At the DFT (r2SCAN) level, Sc6Ru7Al16 [Fm-3m, #225] shows an average linear thermal expansion coefficient at 100 K of 4.7 ×10⁻⁶ K⁻¹, an average linear thermal expansion coefficient at 200 K of 7.9 ×10⁻⁶ K⁻¹, an average linear thermal expansion coefficient at 300 K of 9.0 ×10⁻⁶ K⁻¹, an average linear thermal expansion coefficient at 400 K of 9.5 ×10⁻⁶ K⁻¹, an average linear thermal expansion coefficient at 500 K of 9.7 ×10⁻⁶ K⁻¹ and an average linear thermal expansion coefficient at 700 K of 10.0 ×10⁻⁶ K⁻¹.

According to DFT (r2SCAN), PdP3 [Im-3, #204] has an average linear thermal expansion coefficient at 1000 K of 10.0 ×10⁻⁶ K⁻¹ and an average linear thermal expansion coefficient at 1300 K of 10.2 ×10⁻⁶ K⁻¹.